Computed values

## K3PaSn2S6 (space group C2/m), W on Pa's site
r2SCAN+rVV10 with HSE06 band edges results
transition level above valence band (+1/0): 0.84 eV
transition level below conduction band (+1/0): 1.22 eV
transition level above valence band (0/-1): 1.08 eV
transition level below conduction band (0/-1): 0.98 eV
transition level above valence band (-1/-2): 1.33 eV
transition level below conduction band (-1/-2): 0.73 eV

## NaLaBe<sub>2</sub>H<sub>8</sub> (space group P-3)
r2SCAN meta-GGA results
mean Bader charge (Na): 0.87 e
mean Bader charge (La): 1.98 e
mean Bader charge (Be): 1.62 e
mean Bader charge (H): -0.76 e

## Fe<sub>9</sub>Ga<sub>7</sub>O<sub>24</sub> (space group P1)
r2SCAN+U results
elastic constant (C45): 0.0 GPa
elastic constant (C46): -1.7 GPa
elastic constant (C56): -1.0 GPa

## K<sub>2</sub>ZnSe<sub>2</sub>(010) slab (space group Ibam)
r2SCAN+rVV10 results
surface energy: 0.27 J/m²

## Bi4As2Se3 (space group P-3m1), -3% uniaxial strain along [1-100], other dimensions held
HSE06+D3 results
lowest optical phonon at the zone centre (negative if imaginary): 19.34 cm⁻¹

## Cs2Ni3Se4 (space group Fmmm), electrons
r2SCAN+SOC results
remark: The undoped crystal's own electrons and holes change the coefficient by 10 μV/K or more up to 10¹⁸ per cm³ at 600 K and up to 10¹⁹ at 900 K, and the second set's often at heavier doping and lower temperature too. Those values hang on the gap, and on giving electrons and holes the same relaxation time. r2SCAN usually makes a gap too narrow. HSE06 gives these bands a gap of 1.93 eV
highest power factor over relaxation time (300 K): 26 ×10¹⁰ W/(m K² s)
highest power factor over relaxation time (600 K): 40 ×10¹⁰ W/(m K² s)
highest power factor over relaxation time (900 K): 43 ×10¹⁰ W/(m K² s)

## Sr<sub>2</sub>CaO<sub>3</sub> (space group P-3m1)
r2SCAN meta-GGA results
highest mode slope: 5.2 cm-1/GPa
highest mode Gruneisen parameter: 1.10
least Gruneisen parameter of modes from 50 cm-1: 1.0
bulk modulus: 100 GPa

## ordered BaMg<sub>0.75</sub>Zn<sub>0.25</sub> (space group P4/mmm)
r2SCAN meta-GGA results
resistivity times mean free path along worst axis: 25.0 ×10⁻¹⁶ Ω m²

## Sc<sub>3</sub>Zn<sub>2</sub>In<sub>4</sub> (space group C2/m)
r2SCAN meta-GGA results
elastic constant (C44): 51.2 GPa
elastic constant (C55): 44.7 GPa
elastic constant (C66): 48.8 GPa
elastic constant (C15): -7.5 GPa
elastic constant (C25): -6.4 GPa
elastic constant (C35): -10.1 GPa

## LiTl2CuTe2 (space group Ibam)
r2SCAN+rVV10 results
field gradient Vzz (Cu): -0.33 ×10²¹ V/m²
field gradient's asymmetry (Cu): 0.27
quadrupole coupling size (Cu): 1.76 MHz
highest NQR line (Cu): 0.891 MHz
field gradient Vzz (Te): -8.97 ×10²¹ V/m²
field gradient's asymmetry (Te): 0.47

## CdCl<sub>2</sub> (space group R-3m), n-type carriers
r2SCAN+SOC results
highest power factor over relaxation time (300 K): 2.5 ×10¹⁰ W/(m K² s)
highest power factor over relaxation time (600 K): 7.0 ×10¹⁰ W/(m K² s)
highest power factor over relaxation time (900 K): 12 ×10¹⁰ W/(m K² s)

## Sr<sub>6</sub>SeS<sub>5</sub> (space group C2/m), sulfur self-interstitial
r2SCAN+rVV10 with HSE06 band edges results
zero phonon line (hole capture at charge -2): 2.76 eV
relaxation energy (hole capture at charge -2): 1.05 eV
mean phonon energy (hole capture at charge -2): 16 meV
lower bound on the Huang Rhys factor (hole capture at charge -2): 64.8
classical barrier to nonradiative capture (hole capture at charge -2): 0.70 eV
emission peak if radiative (hole capture at charge -2): 1.71 eV